{"formula": "Hf7ZrO16", "sg": "P1, triclinic", "case": "Al incorporated on the Zr sublattice", "xc": "r2SCAN with HSE06 band edges", "remark": "further charges may be stable", "ZPL (e⁻ capture at q = 0) [eV]": 4.90, "lattice reorganization energy λ (e⁻ capture, initial q = 0) [eV]": 1.38, "mean phonon energy Eph for capture of an electron by the 0 charge state [meV]": 54, "lower-bound Huang-Rhys factor for capture of an electron by the defect with charge 0": 25.7, "classical energy barrier to non-radiative electron capture by the defect in charge state 0 [eV]": 2.26, "luminescence band maximum for radiative capture of an electron by the defect with charge 0 [eV]": 3.53}
{"formula": "MgIn3", "sg": "Pm-3m, cubic", "case": "(In_Mg + Mg_In) defect complex, charge: 0", "xc": "r²SCAN", "formation energy of a pair of neighbouring anti-site defects [eV]": 0.17}
{"formula": "InWO4Cl", "sg": "C2/m", "xc": "r²SCAN", "mh* along b [m_0]": 2.9, "valence-band hole effective mass at an angle of 6° to a [m_0]": 8.7, "m* of holes at 6° from the normal to (001) [m_0]": 18}
{"formula": "K4Ac3CdO8", "sg": "C2/m, monoclinic", "xc": "r²SCAN", "net μ_spin (SOC) [μB per formula unit]": 0.73}
{"formula": "La2CuGa3", "sg": "Pmm2", "xc": "r²SCAN", "Vzz at the Cu nucleus [×10²¹ V/m²]": 6.30, "electric field gradient asymmetry η at the copper nucleus": 0.37, "Cu quadrupolar coupling magnitude [MHz]": 33.5, "highest Cu NQR frequency [MHz]": 17.1}
{"formula": "Sc3Zn2Ga", "sg": "P-3m1", "case": "-1.6% biaxial strain in the (0001) plane", "xc": "HSEsol+SOC", "D(E) averaged from about 0.2 eV below to about 0.2 eV above EF [states/eV per atom]": 0.493, "strain energy per atom [meV/atom]": 6.611, "average of the two in-plane principal stresses (tension taken as positive) [GPa]": -3.870}
{"formula": "Sc2TaZn6", "sg": "P6/mmm, hexagonal", "xc": "MACE-MPA-0 (machine-learned potential)", "remark": "without LO-TO splitting", "highest Γ-point phonon frequency [cm⁻¹]": 235}
{"formula": "LaC6N9", "sg": "Cmcm, orthorhombic", "xc": "r²SCAN", "bulk elastic modulus [GPa]": 29}
{"formula": "RbTlMn2Br6", "sg": "C2/c, monoclinic", "xc": "r2SCAN+U+rVV10", "formation energy relative to the convex hull [meV/atom]": 87, "density [g/cm³]": 4.28, "energy of formation including the spin-orbit interaction [eV/atom]": -1.265}
{"formula": "LaTa2O5N", "sg": "Pc, monoclinic", "xc": "r²SCAN", "formation energy relative to the convex hull [meV/atom]": 31, "energy of cohesion [eV/atom]": 7.36, "density [g/cm³]": 8.37, "energy of formation including the spin-orbit interaction [eV/atom]": -3.039}
{"formula": "Ba2NiPt6Si", "sg": "R-3m, rhombohedral", "xc": "r²SCAN", "imaginary dielectric function ε2 (interband only) at 3 eV": 13, "imaginary dielectric function ε2 (interband only) at 5 eV": 5.4}
{"formula": "Y5FeAg2", "sg": "Pbam, orthorhombic", "xc": "r²SCAN", "mean atoms-in-molecules (AIM) charge on Y [e]": 1.30, "mean atoms-in-molecules (AIM) charge on Fe [e]": -2.48, "mean atoms-in-molecules (AIM) charge on Ag [e]": -2.01}
{"formula": "NiRh8", "sg": "I4/mmm, tetragonal", "xc": "r2SCAN+SOC", "orbital moment per Ni atom (M ∥ c) [μ_B]": 0.042}
{"formula": "LiP", "sg": "P21/c", "case": "at 300 K", "xc": "r²SCAN", "median speed of heat-carrying phonons along the lowest-κ direction [km/s]": 2.3, "median phonon lifetime (heat-carrying modes, minimum-κ direction) [ps]": 3.2}
{"formula": "silicon boron aluminum oxide glass (Si0.38B0.34Al0.28O1.69)", "xc": "r2SCAN+rVV10", "remark": "a learned potential made the glass; the cells have voids", "high-frequency dielectric constant ε∞": 2.21, "εs": 4.25}
{"formula": "Co3Cu", "sg": "R-3m, rhombohedral", "xc": "r²SCAN", "11 component of the elastic stiffness tensor in Voigt notation [GPa]": 372, "12 component of the elastic stiffness tensor in Voigt notation [GPa]": 143, "13 component of the elastic stiffness tensor in Voigt notation [GPa]": 99.9, "33 component of the elastic stiffness tensor in Voigt notation [GPa]": 372, "44 component of the elastic stiffness tensor in Voigt notation [GPa]": 68.9, "14 component of the elastic stiffness tensor in Voigt notation [GPa]": 38.5}
{"formula": "Gd2ReO5", "sg": "P4/n, tetragonal", "xc": "HSE", "calculated direct gap Eg^dir [eV]": 2.05}
{"formula": "Pd3NiCu2", "sg": "P4/mmm", "xc": "r²SCAN", "D(E) averaged from about 0.2 eV below to about 0.2 eV above EF [states/eV per atom]": 0.591, "spin polarization near EF [%]": -62.63, "modulus of rigidity (Hill average) [GPa]": 49.13, "Young's modulus (Voigt–Reuss–Hill average) [GPa]": 135.0, "C11 [GPa]": 199.8, "C12 [GPa]": 163.7}
{"formula": "LiScZrS4", "sg": "Imma, orthorhombic", "xc": "r²SCAN", "Vzz at the Li nucleus [×10²¹ V/m²]": -0.023, "electric field gradient asymmetry η at the lithium nucleus": 0.82, "Li quadrupolar coupling magnitude [MHz]": 0.022, "highest Li NQR frequency [MHz]": 0.012, "Vzz at the Sc nucleus [×10²¹ V/m²]": 0.82, "electric field gradient asymmetry η at the scandium nucleus": 0.49}
{"formula": "Tl2TaCl6", "sg": "C2/m, monoclinic", "xc": "r2SCAN+rVV10", "formation energy relative to the convex hull [meV/atom]": 18, "energy of cohesion [eV/atom]": 3.79, "density [g/cm³]": 5.66, "energy of formation including the spin-orbit interaction [eV/atom]": -1.421}
{"formula": "Y6Ir5Al7", "sg": "P63/mcm", "xc": "r²SCAN", "Y 4d orbital occupancy per atom": 2.1, "normalized first moment of the occupied Y 4d projected density of states about EF [eV]": -2.33, "Ir 5d orbital occupancy per atom": 8.0, "normalized first moment of the occupied Ir 5d projected density of states about EF [eV]": -2.76, "Al 3p orbital occupancy per atom": 2.3, "normalized first moment of the occupied Al 3p projected density of states about EF [eV]": -2.96}
{"formula": "CaIrO3", "sg": "R-3c, rhombohedral", "xc": "r²SCAN", "average volume of calcium atoms by Bader partitioning [Å3]": 11.3, "average volume of iridium atoms by Bader partitioning [Å3]": 12.2, "average volume of oxygen atoms by Bader partitioning [Å3]": 11.4}
{"formula": "HfIrSn", "sg": "P-62m, hexagonal", "xc": "r²SCAN", "remark": "has imaginary modes", "minimum phonon frequency (negative if imaginary) [cm⁻¹]": -81, "highest phonon frequency ω_max [cm⁻¹]": 236}
{"formula": "CuMnHfSe4", "sg": "Imma, orthorhombic", "case": "(110) surface plane, terminated by Cu over MnHfSe4", "xc": "r²SCAN", "electron work function [eV]": 5.41}